DFT results

[LDA] ScHfO2 [P63/mmc, no. 194]: formation energy from the elements = -3.02 eV atom⁻¹
[r2SCAN] Sc incorporated on Ga or In sites at the In0.5Ga0.5P/GaAs(001) heterojunction interface, 1.56×10¹⁴ per cm²: energy change on moving the impurity from the main interface site to the Ga site in the bulk of GaAs = 0.37 eV, relative energy when substituting for Ga in the 8th GaAs atomic layer (main interface site = 0) = 0.36 eV, relative energy E_rel at the gallium site in the 4th atomic plane of GaAs (main interface site as reference) = 0.33 eV, substitutional impurity energy on the gallium site in the second atomic plane of GaAs, referenced to the principal interface site = 0.26 eV, energy on the In site in the first atomic layer of In0.5Ga0.5P relative to the main interface site = 0.18 eV, energy on the Ga site in the first atomic layer of In0.5Ga0.5P relative to the main interface site = 0.00 eV
[r2SCAN] Pb2(C2O4)Cl2 [C2/m, no. 12]: formation energy relative to the convex hull = 49 meV atom⁻¹, energy of cohesion = 4.81 eV atom⁻¹, calculated density = 5.77 g/cm³, energy of formation including the spin-orbit interaction = -1.263 eV atom⁻¹
[r2SCAN] FrGd2F7 [Cmmm, no. 65]: average net Bader charge per Fr atom = 0.95 e, average net Bader charge per Gd atom = 2.35 e, average net Bader charge per F atom = -0.81 e
[HSE06] Cs3KMg2F9 [P-3m1]: calculated electronic band gap = 0.00 eV
[r2SCAN+rVV10] CsAg2SnCl8 [P-1, no. 2]: Sn 5p electron count per atom (filled states) = 1.8, Cl 3p electron count per atom (filled states) = 5.5, normalized first moment of the occupied Cl 3p projected density of states about the VBM = -2.49 eV
[HSE06] HgAl2S2 [P-6m2]: calculated Eg^dir = 1.17 eV
[r2SCAN+rVV10] BaAu2BiSb [P21/m, no. 11]: distance between the nearest gold and antimony atoms = 2.78 angstrom, distance between the nearest gold and bismuth atoms = 2.84 angstrom, distance between the nearest barium and gold atoms = 3.37 angstrom
[r2SCAN] Mg3Zr2Ru [P4/mmm, no. 123]: calculated density = 4.758 g/cm³, average nearest-neighbor distance = 2.949 angstrom, a = 3.204 angstrom, unit-cell edge length c = 12.11 angstrom, mean bond length between the Zr site and its 13 nearest neighbours = 3.097 angstrom
[r2SCAN+rVV10] Rb2HfS3 [Cmcm, no. 63]: c-axis electron effective mass = 0.28 m0, me* along a = 2.1 m0, me* along b = 6.4 m0
[r2SCAN+U] NaFeZr2F11 [C2/m, no. 12], (11-1) face, FeF2-terminated, with F beneath and, on the other side, F-terminated, with F and Zr beneath: mean surface energy γ = 0.58 J m-2, filled surface-state level above Ev = 0.14 eV, tensile surface stress averaged over both faces and all in-plane directions = 0.3 N/m
[r2SCAN+U] CrReO4 [C2/m, no. 12]: second-order elastic constant C44 = 134 GPa, second-order elastic constant C55 = 259 GPa, second-order elastic constant C66 = 128 GPa, second-order elastic constant C15 = 25.8 GPa, second-order elastic constant C25 = 20.8 GPa, second-order elastic constant C35 = 40.9 GPa
[SevenNet-l3i5 (machine-learned potential)] BaCaMo2O8 [I-4, no. 82]: atomic volume = 15.6 Å3/atom
[r2SCAN] Ir4Si5 [P21/m, no. 11], neutral Ir monovacancy (V_Ir), site 2e at 0.3 0.25 0.5, Ir-rich: unrelaxed formation energy E_f = 2.88 eV, ΔM_tot = 0.0 Bohr magnetons
[r2SCAN] Ti2MoAl [P4/mmm, no. 123]: Vzz(Ti) = 0.56 ×10²¹ V/m², asymmetry parameter of the electric field gradient at Ti = 0.00, Ti NQCC (absolute value) = 3.32 MHz, highest zero-field quadrupole resonance frequency of the Ti nuclei = 0.712 MHz, Vzz(Mo) = 6.00 ×10²¹ V/m², asymmetry parameter of the electric field gradient at Mo = 0.00
[r2SCAN] CaScIr [P4/nmm]: ratio of absorption cross-section to particle volume for a small sphere suspended in water at wavelengths of 400 to 700 nm = 20 μm²/μm³, ratio of absorption cross-section to particle volume for a small sphere suspended in water at wavelengths of 700 to 1350 nm = 4.7 μm²/μm³
[r2SCAN] sodium antimony disulfide [C2/m, no. 12]: distance between the nearest antimony and sulfur atoms = 2.42 angstrom, distance between the nearest sodium and sulfur atoms = 2.81 angstrom
[r2SCAN+rVV10] monocalcium phosphate [P-1, no. 2], (01-1) face: surface energy γ = 0.51 J m-2
[r2SCAN] Mg2Cu [Fddd, no. 70], (010) face, terminated by a half-occupied layer of Mg2Cu2, with Mg beneath: mean in-plane tensile surface stress = 0.7 N/m
[r2SCAN] MgPd2Ga4 [P42/mnm]: imaginary part of the interband dielectric function at 0.5 eV = 66, imaginary part of the interband dielectric function at 0.75 eV = 50, imaginary part of the interband dielectric function at 1 eV = 41, imaginary part of the interband dielectric function at 1.25 eV = 35, imaginary part of the interband dielectric function at 1.5 eV = 31, imaginary part of the interband dielectric function at 2 eV = 34
[r2SCAN with HSE06 band edges] hexagonal gallium(III) sulfide, Mg substitutional on Ga (Mg_Ga), site 6a at 0.01 0.33 0: ZPL position for electron capture by a center of charge 0 = 2.09 eV, Franck–Condon relaxation energy on electron trapping by the 0 charge state = 0.58 eV, mean phonon energy of the q → q − 1 electron-capture transition with q = 0 = 32 meV, lower bound on the Huang–Rhys factor S for electron capture in charge state 0 = 18.4, classical NMP barrier (e⁻ capture, initial charge state 0) = 0.98 eV, peak emission energy Eem for electron capture at charge 0 (if radiative) = 1.51 eV
[r2SCAN] La2Mg4PdAu [Amm2]: product of resistivity and electron mean free path along the least favourable axis = 31.0 ×10⁻¹⁶ Ω m²
[r2SCAN] Ni2Pd2Cu [I4/mmm, no. 139], (103) face: surface energy γ = 1.79 J m-2
[r2SCAN] LaScP [P4/nmm, no. 129]: reflectance at a wavelength of 450 nm = 31 %, reflectance at a wavelength of 550 nm = 39 %, reflectance at a wavelength of 633 nm = 41 %, reflectance at a wavelength of 650 nm = 41 %
[r2SCAN + spin-orbit coupling] ordered GeTe0.8S0.2 [Imm2, no. 44] (remark: The undoped crystal's own electrons and holes change the coefficient by 10 μV/K or more up to 10¹⁹ per cm³ at 600 K and up to 10¹⁹ at 900 K, and the second set's often at heavier doping and lower temperature too. Those values hang on the gap, and on giving electrons and holes the same relaxation time. r2SCAN usually makes a gap too narrow. HSE06 gives these bands a gap of 0.47 eV): intrinsic electrical conductivity in the a direction divided by the relaxation time at 300 K = 0.020 ×10¹⁸ per Ω m s, intrinsic electrical conductivity in the a direction divided by the relaxation time at 600 K = 0.78 ×10¹⁸ per Ω m s, intrinsic electrical conductivity in the a direction divided by the relaxation time at 900 K = 3.3 ×10¹⁸ per Ω m s, undoped conductivity σ along lattice vector b divided by scattering time τ at 300 K = 0.0046 ×10¹⁸ per Ω m s, undoped conductivity σ along lattice vector b divided by scattering time τ at 600 K = 0.24 ×10¹⁸ per Ω m s, undoped conductivity σ along lattice vector b divided by scattering time τ at 900 K = 1.9 ×10¹⁸ per Ω m s
[r2SCAN+U] nickel fluorosilicate [P-31c, no. 163]: maximum local spin magnetic moment μ_spin within a sphere = 1.78 Bohr magnetons
[r2SCAN] RbSrScF6 [Imma, no. 74]: Bader volume averaged over Rb sites = 28.3 Å3, Bader volume averaged over Sr sites = 17.0 Å3, Bader volume averaged over Sc sites = 8.1 Å3, Bader volume averaged over F sites = 17.1 Å3
[HSE06] RuPtPdCu [F-43m, no. 216], on the lattice of FePtPdCu: electronic density of states near the Fermi level (within about 0.2 eV) = 0.486 states/eV per atom, degree of spin polarisation around EF = -48.04 %, largest atomic spin magnetic moment = 2.506 Bohr magnetons
[HSE06] CdSiP2 [I-42d]: directional harmonic mean hole mass ⟨1/mh*⟩⁻¹ = 0.300 m0; vs experiment: hole mass = 0.7 m_e (chalcopyrite)
[HSE06] silicon, Au–C defect pair (Au_Si–C_Si) (remark: shallow levels aren't counted): max. stable charge state = 1 e, most negative thermodynamically stable charge state = -1 e
[r2SCAN] ScTiRuIr [F-43m], 99Ru Mössbauer spectrum: Ru isomer shift relative to Ru metal = -0.14 mm/s, electric quadrupole interaction parameter eQV_zz for ruthenium = 0.00 mm/s
[r2SCAN+rVV10 and r2SCAN] BaAgAuGeS4 [C2] (remark: signs depend on the cell's orientation): piezoelectric charge constant (d14) = 14.2 pC/N, piezoelectric charge constant (d16) = 15.9 pC/N, piezoelectric charge constant (d21) = 1.1 pC/N, piezoelectric charge constant (d22) = -3.8 pC/N, piezoelectric charge constant (d23) = 3.1 pC/N, piezoelectric charge constant (d25) = 6.1 pC/N